DFT results

Ba3 Ca2 O5 in C2/m
functional: r²SCAN
formation energy: -2.90 eV/atom

Ca₀.₇₅Y₀.₂₅VO₃ in Pnma, configurationally random alloy
functional: r²SCAN+U
formation energy: -3.04 eV/atom

MnPt6Zn in P4/mmm
functional: r²SCAN
formation energy: -0.45 eV/atom

Fe3Pt4Cu in P4/mmm
functional: r²SCAN
formation energy: -0.31 eV/atom

Ge1 Mg2 Sc1 in P4/mmm
functional: r²SCAN
formation energy: -0.38 eV/atom

Ba1 Bi1 Pt2 Sb1 in P2₁/m
functional: r²SCAN+rVV10
formation energy: -0.81 eV/atom

Er1 O4 Ta1 in C2/c
functional: r²SCAN
formation energy: -3.59 eV/atom

Ba1 Se3 Ti1 in Cc
functional: r²SCAN+rVV10
formation energy: -1.78 eV/atom

K2Pb2O3 in I213
functional: r²SCAN
formation energy: -1.42 eV/atom

Sc3 Se2 in Pnma
functional: r²SCAN
formation energy: -1.45 eV/atom

Ga2Al4P3As3 in P3m1
functional: GAM
formation energy: -0.03 eV/atom

Be5O4F2 in Amm2
functional: r²SCAN
formation energy: -2.98 eV/atom

MnVO3 in Cmcm
functional: r²SCAN+U
formation energy: -2.33 eV/atom

C6H6N2O4Se in Cc
functional: rVV10
formation energy: -0.14 eV/atom

K3MnO3 in P21/c
functional: r²SCAN
formation energy: -1.72 eV/atom

full-Heusler YPd₂Sn
functional: HSE
formation energy: -1.07 eV/atom

Ag1 In1 Ir1 La2 in P2₁/m
functional: r²SCAN
formation energy: -0.60 eV/atom

O6 Ru1 Ti1 Y1 in P2₁/c
functional: r²SCAN
formation energy: -2.66 eV/atom

Cl2 F2 Fe1 in Cmmm
functional: r²SCAN+U+rVV10
formation energy: -1.49 eV/atom

Au1 Sb1 Sn1 in P2₁3
functional: MS1
remark: doubtful: it includes the strain energy of another functional's geometry
formation energy: -0.22 eV/atom

Ti7Ga3 in C2/m
functional: r²SCAN
formation energy: -0.36 eV/atom

Li4 Pa1 Pu3 S8 in R-3m
functional: r²SCAN
formation energy: -1.86 eV/atom

La1 S1 Se2 in Cmcm
functional: r²SCAN+D4
formation energy: -1.56 eV/atom

ErBe3P3 in R-3
functional: r²SCAN
formation energy: -0.79 eV/atom